First-principles data

intermetallic TiMnIr₂ in P4/mmm; DFT-r2SCAN; principal component of the electric field gradient at the titanium site -1.22 ×10²¹ V/m²; Ti quadrupolar asymmetry parameter ηQ 0.06; size of the Ti NMR quadrupolar coupling CQ 7.30 MHz; Ti NQR frequency ν_NQR (highest line) 1.56 MHz; principal component of the electric field gradient at the manganese site 1.03 ×10²¹ V/m²; Mn quadrupolar asymmetry parameter ηQ 0.01
cesium magnesium bromide Cs₆MgBr₈ in Fm-3m; r2SCAN+rVV10; principal component of the electric field gradient at the cesium site 7.70 ×10²¹ V/m²; Cs quadrupolar asymmetry parameter ηQ 0.62; size of the Cs NMR quadrupolar coupling CQ 0.639 MHz; Cs NQR frequency ν_NQR (highest line) 0.131 MHz; principal component of the electric field gradient at the magnesium site 0.00 ×10²¹ V/m²
scandium hafnium boride Sc₂HfB₆ in P6/mmm; DFT-r2SCAN; principal component of the electric field gradient at the scandium site 1.31 ×10²¹ V/m²; Sc quadrupolar asymmetry parameter ηQ 0.00; size of the Sc NMR quadrupolar coupling CQ 6.97 MHz; Sc NQR frequency ν_NQR (highest line) 1.49 MHz; principal component of the electric field gradient at the hafnium site 8.96 ×10²¹ V/m²; Hf quadrupolar asymmetry parameter ηQ 0.00
lanthanum cobalt oxide La₂Co₂O₇ in I-4; r2SCAN+U; principal component of the electric field gradient at the lanthanum site -20.3 ×10²¹ V/m²; La quadrupolar asymmetry parameter ηQ 0.35; size of the La NMR quadrupolar coupling CQ 101 MHz; La NQR frequency ν_NQR (highest line) 21.4 MHz; principal component of the electric field gradient at the cobalt site 8.61 ×10²¹ V/m²; Co quadrupolar asymmetry parameter ηQ 0.09
intermetallic Pa₃Ru₂RhGa₃ in P-62m; DFT-r2SCAN; principal component of the electric field gradient at the gallium site -4.80 ×10²¹ V/m²; Ga quadrupolar asymmetry parameter ηQ 0.14; size of the Ga NMR quadrupolar coupling CQ 19.9 MHz; Ga NQR frequency ν_NQR (highest line) 9.96 MHz
intermetallic BaMg₂AuIn in I4mm; DFT-r2SCAN; principal component of the electric field gradient at the barium site 6.58 ×10²¹ V/m²; Ba quadrupolar asymmetry parameter ηQ 0.00; size of the Ba NMR quadrupolar coupling CQ 37.5 MHz; Ba NQR frequency ν_NQR (highest line) 18.8 MHz; principal component of the electric field gradient at the magnesium site 0.30 ×10²¹ V/m²; Mg quadrupolar asymmetry parameter ηQ 0.05
Ce3AgGeS7 in P63; DFT-r2SCAN; principal component of the electric field gradient at the silver site 16.0 ×10²¹ V/m²; Ag quadrupolar asymmetry parameter ηQ 0.00; principal component of the electric field gradient at the germanium site -2.24 ×10²¹ V/m²; Ge quadrupolar asymmetry parameter ηQ 0.00; size of the Ge NMR quadrupolar coupling CQ 10.6 MHz; Ge NQR frequency ν_NQR (highest line) 1.77 MHz
Cl₉Nb₂Rb₅S₄ in Immm; r2SCAN+rVV10; principal component of the electric field gradient at the niobium site 10.1 ×10²¹ V/m²; Nb quadrupolar asymmetry parameter ηQ 0.30; size of the Nb NMR quadrupolar coupling CQ 78.2 MHz; Nb NQR frequency ν_NQR (highest line) 12.9 MHz; principal component of the electric field gradient at the sulfur site 19.0 ×10²¹ V/m²; S quadrupolar asymmetry parameter ηQ 0.22
rubidium lithium gallium arsenide Rb₂LiGaAs₂ in Ibam; r2SCAN+rVV10; principal component of the electric field gradient at the arsenic site -13.0 ×10²¹ V/m²; As quadrupolar asymmetry parameter ηQ 0.14; size of the As NMR quadrupolar coupling CQ 97.8 MHz; As NQR frequency ν_NQR (highest line) 49.0 MHz
intermetallic LaMg₄Ir₂ in P4₂/mnm; DFT-r2SCAN; principal component of the electric field gradient at the magnesium site 2.16 ×10²¹ V/m²; Mg quadrupolar asymmetry parameter ηQ 0.73
HfCo8Zn3 in P3m1; DFT-r2SCAN; principal component of the electric field gradient at the hafnium site -4.88 ×10²¹ V/m²; Hf quadrupolar asymmetry parameter ηQ 0.00; size of the Hf NMR quadrupolar coupling CQ 398 MHz; Hf NQR frequency ν_NQR (highest line) 85.2 MHz
intermetallic SrAgIn₄ in Cmcm; DFT-r2SCAN; principal component of the electric field gradient at the strontium site 2.53 ×10²¹ V/m²; Sr quadrupolar asymmetry parameter ηQ 0.02; size of the Sr NMR quadrupolar coupling CQ 18.6 MHz; Sr NQR frequency ν_NQR (highest line) 3.11 MHz; principal component of the electric field gradient at the silver site 0.49 ×10²¹ V/m²; Ag quadrupolar asymmetry parameter ηQ 0.29